DFT results

Crystal, Symmetry, Method, Result
YPtCu, Cmcm, r²SCAN+rVV10, cell volume 221.0 Å³; number of atoms in the cell 12
Cd2HgMgS4, Pmm2, HSE, cell volume (8 atoms) 198.9 Å³
ZnMoN2, P6_3/mmc, r²SCANh, cell volume 78.32 Å³; number of atoms in the cell 8
GeBi2Sb2S7, P-3m1, rVV10, cell volume 301.9 Å³; number of atoms in the cell 12; volume per atom 25.16 Å³
Tc5Co6Al, Cmmm, r²SCAN, cell volume 305.5 Å³; number of atoms in the cell 24
In2Ga2PAs3, Pm, GGA-PBEsol, cell volume 196.6 Å³; number of formula units Z 1; volume per atom 24.57 Å³
BaGaSbO, Cmcm, r²SCAN, cell volume 384.8 Å³; number of atoms in the cell 16
Sc2W4Si3C3, C2/m, r²SCAN, cell volume 320.4 Å³; number of atoms in the cell 24; volume per atom 13.35 Å³